Compound & Symmetry & Method & Result \\
\hline
Li2HfSe2S & Immm & DFT (r2SCAN) & hole mass (along a) 0.16 m_e; hole mass (along b) 0.77 m_e; hole mass (along c) 1.2 m_e \\
Na3BaSr2Sb2As & Amm2 & r2SCAN+rVV10 & hole mass (along a) 0.16 m_e; hole mass (along b) 1.3 m_e; hole mass (along c) 2.0 m_e \\
C$_{17}$H$_{13}$FN$_{2}$OS & P-1 & r2SCAN+rVV10 & hole mass (at 11° from the normal to the ac plane) 1.8 m_e; hole mass (at 10° from c) 8.8 m_e; hole mass (at 24° from a) 20 m_e \\
AgMnVCl$_{6}$ & P-31c & r2SCAN+U & hole mass (in the ab plane) 2.1 m_e; hole mass (along c) 1.0 m_e \\
Pb$_{2}$Cu$_{7}$(AsO$_{4}$)$_{6}$ & P-1 & DFT (r2SCAN) & hole mass (at 13° from [101]) 8.7 m_e; hole mass (at 28° from the normal to the bc plane) 18 m_e \\
C$_{7}$H$_{8}$N$_{2}$O$_{2}$ & Cc & r2SCAN+rVV10 & hole mass (at 6° from the normal to the bc plane) 1.1 m_e; hole mass (at 6° from c) 12 m_e \\
PaI$_{4}$Cl & I4/m & r2SCAN+rVV10 & hole mass (in the ab plane) 4.0 m_e; hole mass (along c) 3.3 m_e \\
PbMgSn$_{2}$Br$_{8}$ & P2/m & r2SCAN+rVV10 & hole mass (at 21° from the normal to the ab plane) 0.41 m_e; hole mass (at 21° from a) 1.7 m_e; hole mass (along b) 2.3 m_e \\
C14H16N10O8S2 & P-1 & r2SCAN+rVV10 & hole mass (at 17° from the normal to the ab plane) 20 m_e; hole mass (at 15° from the normal to the bc plane) 25 m_e \\
BaSr2ZrO5 & Immm & DFT (r2SCAN) & hole mass (along b) 1.1 m_e; hole mass (along a) 13 m_e; hole mass (along c) 17 m_e \\
La$_{3}$SbO$_{3}$ & C2/m & DFT (r2SCAN) & hole mass (along b) 0.14 m_e; hole mass (at 11° from c) 4.2 m_e; hole mass (at 11° from the normal to the bc plane) 10 m_e \\
Ba2Nb2O7 & Cmc21 & DFT (r2SCAN) & hole mass (along a) 1.2 m_e \\
Rb$_{3}$K$_{4}$LiCl$_{8}$ & C2/m & r2SCAN+rVV10 & hole mass (along c) 3.6 m_e; hole mass (along b) 3.8 m_e; hole mass (normal to the bc plane) 5.6 m_e \\
Nd$_{2}$Ti$_{3}$O$_{8}$Cl$_{2}$ & Pbcn & DFT (r2SCAN) & hole mass (along a) 1.0 m_e; hole mass (along c) 3.0 m_e; hole mass (along b) 10 m_e \\
SnSb$_{2}$Te$_{4}$ & R-3m & r2SCAN+rVV10 & hole mass (in the ab plane) 0.093 m_e; hole mass (along c) 0.30 m_e \\
TlSb(AsO$_{4}$)$_{2}$ & P-3 & DFT (r2SCAN) & hole mass (in the ab plane) 4.0 m_e; hole mass (along c) 4.3 m_e \\